Simulation summary

Sr3Pd3Ag (Cmcm) by r2SCAN meta-GGA => average Sr Bader charge 1.30 e, average Pd Bader charge -1.13 e, average Ag Bader charge -0.52 e
Zr3MnGa3Ge2 (P-62m) by r2SCAN meta-GGA => D(E_F) 0.34 per eV per atom
MnCuZnGa (F-43m) by r2SCAN meta-GGA => volume 14 Å^3/atom
Sr2CdSnCl8 (P2/m) by r2SCAN+SOC => spin-orbit-induced spin splitting in the valence band 0.00 meV, valence-band spin-splitting coefficient α 0.00 eV Å, SOC-induced conduction-band spin splitting 0.00 meV, spin-splitting strength α in the conduction band 0.00 eV Å
C13H15O4P (P2_1) by r2SCAN+rVV10 shifted to the HSE06 gap => zero-frequency electronic refractive index 1.78, optical dielectric constant 3.17, index of refraction at 589 nm 1.84, birefringence in the long-wavelength limit 0.378, birefringence (λ = 589 nm) 0.448, Abbe value 17
TaNbC (P3m1), (01-12) facet by r2SCAN meta-GGA => surface energy γ 2.9 J/m^2
orthorhombic β-sodium vanadyl phosphate by r2SCAN+U and HSE06 => strongest infrared line wavenumber 973 cm^-1, I_IR of the strongest band 1864 km/mol, IR intensity summed over all modes 8302 km/mol, highest LO frequency of the IR-active modes 1179 cm^-1
YHfF7 (P2_1) by r2SCAN meta-GGA => m_e* along b 1.4 m₀, a-axis electron effective mass 1.5 m₀, out-of-plane (⊥ ab) electron effective mass m* 38 m₀
Cu2CdGeTe2Se2 (Fmm2), point defect N_Se by HSE06 hybrid DFT => (0/1-) CTL above the VBM 0.03 eV, (0/1-) CTL below the CBM 0.58 eV
Sr2RhTaO6 (I4/m), point defect La_Sr, in the growth regime where the defect forms most readily by r2SCAN with HSE06 band edges (remark: further charges may be stable) => defect formation energy ΔH_D,q (q = +1, E_F = E_V) -1.20 eV
K2Li2SeTe (P4mm), +2.4% uniaxial deformation along [110] by mBEEF => calculated E_g (direct) 3.326 eV
body-centered cubic tantalum, single indium impurity atom by r2SCAN meta-GGA => enthalpy of solution of In substituting for Ta 0.05 eV, heat of solution of indium on the tantalum sublattice at the solubility limit 0.11 eV, ΔV per In-for-Ta substitution 2.8 Å³
glassy Te0.78Ge0.15Se0.07 by r2SCAN+rVV10 (remark: a learned potential made the glass; this method failed its lab check; its conductivities tend to be low) => Allen–Feldman thermal conductivity κ_AF at T = 600 K 0.129 W/m·K
Cd5ZnSeS3Te2 (Cm) by PET-OMAD-S (machine-learned potential) => softest optical mode frequency at q = 0 (negative if unstable) 25.15 cm^-1
1T-tin diselenide (P-3m1), point defect Sn_i, in the growth regime where the defect forms most readily by r2SCAN+rVV10 with HSE06 band edges (remark: further charges may be stable) => defect formation energy ΔH_D,q (q = +4, E_F = E_V) -2.12 eV, defect formation energy ΔH_D,q (q = +3, E_F = E_V) -1.59 eV, defect formation energy ΔH_D,q (q = +2, E_F = E_V) -1.08 eV, defect formation energy ΔH_D,q (q = +1, E_F = E_V) 0.14 eV, defect formation energy ΔH_D,q (q = 0, E_F = E_V) 1.42 eV
Y7Ni2TeSe (Imm2) by HSE06 hybrid DFT => volume 26 Å^3/atom